Computed values

Task: estimate the r²SCAN result for CaPd₄Au₃ (Pmma, No. 51).
Answer: average volume per atom 17.0 Å³/atom

Q: What does HSEsol give for CaPd₃B (P4mm, No. 99)?
A: The average volume per atom is 15.2 Å³/atom.

Q: What does r²SCAN give for Sr₃OS₂ (C2/c, No. 15)?
A: The average volume per atom is 24.4 Å³/atom.

Task: estimate the r²SCAN result for LaMg₃Ni₂ (C2/m, No. 12).
Answer: average volume per atom 20.2 Å³/atom